According to r2SCAN meta-GGA, tetragonal CsNaTe in No. 129 has a volume of the conventional unit cell of 244.0 Å³ and a number of atoms in the cell of 6.
According to r2SCAN+D4, orthorhombic Co2O5Sr2 in No. 46 has a unit cell volume (36 atoms) of 475.2 Å³.
At the r2SCAN+rVV10 level, cubic Cl3Mg3P in No. 221 shows a volume of the unit cell (7 atoms) of 140.1 Å³ and a volume per atom of 20.02 Å³.
According to RPBE, cubic tantalum in No. 229 has a cell volume V (2 atoms) of 37.27 Å³.
At the PET-OMat-S+D3(BJ) (machine-learned potential) level, rhombohedral AlAs3In3P in No. 160 shows a volume of the unit cell (hexagonal axes, 24 atoms) of 630.7 Å³.
At the r2SCAN meta-GGA level, monoclinic AlN6ScY4 in No. 12 shows a unit cell volume of 316.7 Å³ and a number of formula units Z of 2.
According to revPBE, cubic scandium in No. 225 has a volume of the unit cell (4 atoms) of 101.6 Å³.
According to vdW-DF-cx, triclinic tetravanadium heptoxide in No. 2 has a unit-cell volume (22 atoms) of 218.0 Å³ and a volume per atom of 9.910 Å³.
According to r2SCAN meta-GGA, Hf6CoBe2 in Immm has a cell volume V (36 atoms) of 652.3 Å³.
At the r2SCAN meta-GGA level, orthorhombic Co2IrW in No. 40 shows a conventional cell volume of 203.2 Å³ and a number of formula units Z of 4.
At the r2SCAN+U level, BaNiO2 in Cmcm shows a unit cell volume of 277.8 Å³, a number of atoms in the cell of 16 and a volume per atom of 17.36 Å³.
According to DFT-LDA, HgZnS2 in P3m1 has a cell volume V of 85.53 Å³ and a number of formula units Z of 1.
At the r2SCAN-L level, Na2AlGaTe4 in I-42m shows a cell volume V of 461.7 Å³ and a number of atoms in the cell of 16.
According to optB86b-vdW, rhombohedral silicon monotelluride in No. 160 has a unit cell volume (hexagonal axes) of 150.4 Å³ and a number of formula units Z of 3.
According to AM05, NbMo3 in P2/m has a unit cell volume of 63.28 Å³, a number of formula units Z of 1 and a volume per atom of 15.82 Å³.
At the GGA-PBEsol level, trigonal AuBiTe2 in No. 156 shows a volume of the unit cell of 141.8 Å³ and a number of atoms in the cell of 4.